CuGdMg2 in I4/mmm (at the lattice parameters of Mg2GdAg) was studied in LDA+U, where its electronic DOS in a window of about ±0.4 eV centered on the Fermi energy equals 0.514 states/eV per atom and its max. atomic spin moment ms equals 7.037 Bohr magnetons.

Within r2SCAN, PbSnRh6 in C2/m (ordered Cmmm structure) is found to have an electronic DOS in a window of about ±0.4 eV centered on the Fermi energy of 1.065 states/eV per atom.

Hf substituting for Zr in ZrTaV2Ge2 in P4mm (1 in 4) was studied in r2SCAN+SOC, where its electronic DOS in a window of about ±0.4 eV centered on the Fermi energy equals 0.436 states/eV per atom.

Within r2SCAN+rVV10, WNbTa2Se8 in Pmm2 (+1.5% isotropic strain within the (010) plane) is found to have an electronic DOS in a window of about ±0.4 eV centered on the Fermi energy of 0.534 states/eV per atom, an elastic strain energy of 6.372 meV/atom and an average in-plane stress (tensile positive) of 3.119 GPa.

Within HSE06, neutral Y on the Al site in AlPtY2 in P4/mmm (32-atom host supercell) is found to have an electronic DOS in a window of about ±0.4 eV centered on the Fermi energy of 0.457 states/eV per atom.

Within r2SCAN, Hf3Co3Ga in Cmcm is found to have an electronic DOS in a window of about ±0.4 eV centered on the Fermi energy of 0.739 states/eV per atom.

rock salt ZrC was studied in LDA, where its electronic DOS in a window of about ±0.4 eV centered on the Fermi energy equals 0.163 states/eV per atom.

PtPdFe4B4 in P4/m (FM ordering) was studied in HISS, where its electronic DOS in a window of about ±0.4 eV centered on the Fermi energy equals 0.244 states/eV per atom, its spin polarisation near the Fermi level equals -44.53 % and its max. atomic spin moment ms equals 2.960 Bohr magnetons.

Within PBEsol, Cd substituting for Ag in phi-AgIn2 in I4/mcm (1 in 8) is found to have an electronic DOS in a window of about ±0.4 eV centered on the Fermi energy of 0.382 states/eV per atom.

Within vdW-DF2, AlGaInTe4 in P-421m (P-4-type order, 33% pairs of dissimilar atoms) is found to have an electronic DOS in a window of about ±0.4 eV centered on the Fermi energy of 0.276 states/eV per atom.

Within TASK, rock salt InAs is found to have an electronic DOS in a window of about ±0.4 eV centered on the Fermi energy of 0.487 states/eV per atom.

Al-site As in γ-AlTi in P4/mmm (substituted fraction x = 1/16) was studied in r2SCAN, where its electronic DOS in a window of about ±0.4 eV centered on the Fermi energy equals 0.754 states/eV per atom.

Hf2ScCaN4 in Imma was studied in HISS, where its electronic DOS in a window of about ±0.4 eV centered on the Fermi energy equals 0.133 states/eV per atom.

Cd5SnS3Te3 in Cm (at the lattice parameters of SnGe5S3Te3) was studied in LDA, where its electronic DOS in a window of about ±0.4 eV centered on the Fermi energy equals 0.199 states/eV per atom.

Within rev-vdW-DF2, Sn3Si5C8 in P3m1 (at a pressure of 1.5 GPa) is found to have an electronic DOS in a window of about ±0.4 eV centered on the Fermi energy of 0.187 states/eV per atom.

Within PBEsol, PbBiRu in Fdd2 is found to have an electronic DOS in a window of about ±0.4 eV centered on the Fermi energy of 0.718 states/eV per atom, a Voigt–Reuss–Hill shear modulus of 35.38 GPa, a polycrystalline Young's modulus (Hill) of 93.14 GPa, a frequency of the highest optical mode at Γ in the computed cell of 202.8 cm⁻¹, a VRH Poisson's ratio of 0.316 and an aggregate compressional wave velocity VP of 3.307 km s⁻¹.

Ti6C3S2 in C2/m (+1% isotropic strain within the (100) plane) was studied in LDA, where its electronic DOS in a window of about ±0.4 eV centered on the Fermi energy equals 0.537 states/eV per atom.

CoSn in P21/c was studied in r2SCAN (remark: doubtful: the average over energy may be far from the value at the Fermi level itself, and can even change the other way), where its electronic DOS in a window of about ±0.4 eV centered on the Fermi energy equals 0.488 states/eV per atom.

Sn-site Ge (site 2 of 2) in SnSi3 in P3m1 (substituted fraction x = 1/8) was studied in AM05, where its electronic DOS in a window of about ±0.4 eV centered on the Fermi energy equals 0.087 states/eV per atom.

Within r2SCAN, TaSrO3 in P4/mbm is found to have an electronic DOS in a window of about ±0.4 eV centered on the Fermi energy of 0.235 states/eV per atom.

Co4Pd4Si3Ge in I4mm was studied in HISS (remark: doubtful: a missing or small moment may come from starting with too little spin, or none), where its electronic DOS in a window of about ±0.4 eV centered on the Fermi energy equals 0.349 states/eV per atom.

Within r2SCAN, TiZr4HfN6 in Pm is found to have an electronic DOS in a window of about ±0.4 eV centered on the Fermi energy of 0.342 states/eV per atom.

Nb-site Sb (site 2 of 3) in WNb3SeTe7 in Cm (substituted fraction x = 1/9) was studied in HSEsol, where its electronic DOS in a window of about ±0.4 eV centered on the Fermi energy equals 0.468 states/eV per atom.

Within rVV10, C18H10Cl2P2O4 in P21/c is found to have an electronic DOS in a window of about ±0.4 eV centered on the Fermi energy of 0.079 states/eV per atom, a Voigt–Reuss–Hill shear modulus of 6.59 GPa, a polycrystalline Young's modulus (Hill) of 17.00 GPa and a VRH Poisson's ratio of 0.291.